First-principles data

r2SCAN with spin–orbit coupling predicts that holes in CaAg2F8 (space group I422) has a peak τ-scaled power factor σS²/τ at 300 K of 15 ×10¹⁰ W/(m K² s), a peak τ-scaled power factor σS²/τ at 600 K of 27 ×10¹⁰ W/(m K² s) and a peak τ-scaled power factor σS²/τ at 900 K of 29 ×10¹⁰ W/(m K² s). HSE06 with spin–orbit coupling gives electrons in LaScMoO6 (space group P312) a peak τ-scaled power factor σS²/τ at 300 K of 7.5 ×10¹⁰ W/(m K² s), a peak τ-scaled power factor σS²/τ at 600 K of 15 ×10¹⁰ W/(m K² s) and a peak τ-scaled power factor σS²/τ at 900 K of 17 ×10¹⁰ W/(m K² s). HSE06 with spin–orbit coupling predicts that electrons as charge carriers in Cu2YLaO2Se2 (space group No. 99) has a (PF/τ)_max (600 K, abs(S) ≥ 100 μV/K) of 7.9 ×10¹⁰ W/(m K² s). HSE06 with spin–orbit coupling gives holes in TlHPO3 (space group P21/c) a peak τ-scaled power factor σS²/τ at 300 K of 9.7 ×10¹⁰ W/(m K² s), a peak τ-scaled power factor σS²/τ at 600 K of 22 ×10¹⁰ W/(m K² s) and a peak τ-scaled power factor σS²/τ at 900 K of 31 ×10¹⁰ W/(m K² s). r2SCAN with spin–orbit coupling predicts that electrons in AgGaOS (space group P21/c) has a peak τ-scaled power factor σS²/τ at 600 K of 6.6 ×10¹⁰ W/(m K² s) and a peak τ-scaled power factor σS²/τ at 900 K of 12 ×10¹⁰ W/(m K² s). r2SCAN with spin–orbit coupling predicts that holes in GaCuCl4 (space group No. 112) (remark: The holes are so heavy that they may hop rather than move in bands, which the calculation assumes) has a peak τ-scaled power factor σS²/τ at 300 K of 3.4 ×10¹⁰ W/(m K² s), a peak τ-scaled power factor σS²/τ at 600 K of 4.0 ×10¹⁰ W/(m K² s) and a peak τ-scaled power factor σS²/τ at 900 K of 3.6 ×10¹⁰ W/(m K² s). HSE06 with spin–orbit coupling predicts that holes in HgTe (space group F-43m) has a (PF/τ)_max (600 K, abs(S) ≥ 100 μV/K) of 11 ×10¹⁰ W/(m K² s) and a (PF/τ)_max (900 K, abs(S) ≥ 100 μV/K) of 24 ×10¹⁰ W/(m K² s). HSE06 with spin–orbit coupling gives electrons as charge carriers in CsCl-type AgF a peak τ-scaled power factor σS²/τ at 300 K of 2.5 ×10¹⁰ W/(m K² s), a peak τ-scaled power factor σS²/τ at 600 K of 7.0 ×10¹⁰ W/(m K² s) and a peak τ-scaled power factor σS²/τ at 900 K of 13 ×10¹⁰ W/(m K² s).